DFT results

According to r2SCAN with HSE06 band edges, antisite strontium on the tin sublattice in orthorhombic strontium stannate (Pnma, no. 62) (under the most favorable growth conditions for the defect) (remark: further charges may be stable) has a defect formation energy at mid-gap of 3.57 eV.
According to r2SCAN with HSE06 band edges, a magnesium-for-lanthanum substitution in Ba4 F17 La3 (P1, no. 1) (1a site at x = 0.34, y = 0.21, z = 0.91, growth conditions giving the lowest defect formation energy) has a defect formation energy at mid-gap of -1.00 eV.